r2SCAN+rVV10 predicts that BiPmK2Se4 [P2/m] has a hole eff. mass (a direction) of 0.46 m₀, an effective mass of holes in the b direction of 2.3 m₀ and a hole effective mass perpendicular to the ab plane of 16 m₀.

r²SCAN gives NaAuS [Ccce] a hole effective mass along c of 1.8 m₀, an effective mass of holes in the b direction of 2.9 m₀ and a hole eff. mass (a direction) of 9.4 m₀.

r²SCAN gives TlOsP2O8 [P-3] a m_h* (ab plane) of 3.6 m₀.

r2SCAN+rVV10 gives KHg2SO3Cl3 [Cmc21] a hole eff. mass (a direction) of 2.9 m₀ and a hole effective mass along c of 2.9 m₀.

r²SCAN predicts that PdK2RbF6 [P21/c] has a m_h* (5° from c*) of 4.9 m₀.

r2SCAN+rVV10 gives BaSrCa2Cl8 [P2/m] a m_h* (17° from c*) of 2.8 m₀, an effective mass of holes in the b direction of 8.2 m₀ and a hole effective mass at 17° from the a axis of 8.8 m₀.

r2SCAN+rVV10 predicts that C7H6ClNO [P21/c] has a hole effective mass at 23° from the normal to the bc plane of 3.5 m₀ and an effective hole mass 7° away from the [10−1] direction of 9.3 m₀.

r2SCAN+U gives MoBaTlF6 [P-31c] a m_h* (ab plane) of 3.7 m₀ and a hole effective mass along c of 5.4 m₀.

r2SCAN+rVV10 gives Ba3P2Se8 [P-3m1] a m_h* (ab plane) of 0.40 m₀.

r²SCAN predicts that NaInSe2O6 [Pnma] has a hole eff. mass (a direction) of 1.5 m₀, a hole effective mass along c of 8.5 m₀ and an effective mass of holes in the b direction of 18 m₀.

r2SCAN+U gives VGaIn2O6 [R3] a m_h* (ab plane) of 4.8 m₀ and a hole effective mass along c of 9.4 m₀.

r²SCAN predicts that Cu2ZnSiSe2S2 [C2] has a hole effective mass at 4° from the normal to the bc plane of 0.88 m₀, a hole effective mass at 4° from the c axis of 0.95 m₀ and an effective mass of holes in the b direction of 0.99 m₀.

r²SCAN gives AlK2HF4 [P4/mmm] a hole effective mass along c of 2.8 m₀.

r²SCAN predicts that TiLiF5 [C2/c] has a hole effective mass at 8° from the normal to the bc plane of 6.2 m₀, an effective mass of holes in the b direction of 8.9 m₀ and a hole effective mass at 8° from the c axis of 20 m₀.

r2SCAN+rVV10 gives C14H18MgO6 [P21/c] an effective mass of holes in the b direction of 1.9 m₀ and a hole effective mass at 2° from the c axis of 6.5 m₀.

r2SCAN+U gives MoWMg2O6 [P1] an effective hole mass 4° away from the [10−1] direction of 1.7 m₀, a m_h* (11° from b*) of 15 m₀ and an effective hole mass 10° away from the [101] direction of 40 m₀.

r2SCAN+U gives Pd2CoNa2O6 [C2/m] a hole effective mass at 5° from the a axis of 5.8 m₀, an effective mass of holes in the b direction of 33 m₀ and a m_h* (5° from c*) of 42 m₀.

r2SCAN+U predicts that MoWCa2O6 [C2/m] has an effective mass of holes in the b direction of 1.4 m₀, a hole effective mass at 5° from the c axis of 3.8 m₀ and a hole effective mass at 5° from the normal to the bc plane of 20 m₀.

r2SCAN+rVV10 gives SiH4Te [Amm2] a hole effective mass along c of 1.0 m₀, an effective mass of holes in the b direction of 1.1 m₀ and a hole eff. mass (a direction) of 2.8 m₀.

r²SCAN gives Zn2LiNa3H8 [P-3m1] a m_h* (ab plane) of 1.1 m₀ and a hole effective mass along c of 1.3 m₀.

r2SCAN+rVV10 gives Cu2O7Se2 [Pba2] an effective mass of holes in the b direction of 5.9 m₀, a hole effective mass along c of 13 m₀ and a hole eff. mass (a direction) of 16 m₀.

r²SCAN gives RuAcRa2O6 [R-3] a m_h* (ab plane) of 3.7 m₀ and a hole effective mass along c of 3.4 m₀.

r2SCAN+U+rVV10 gives CrPbTlCl6 [P312] a m_h* (ab plane) of 2.2 m₀ and a hole effective mass along c of 4.6 m₀.

r2SCAN+rVV10 predicts that C16H14O4 [P-1] has a hole eff. mass (a direction) of 2.8 m₀.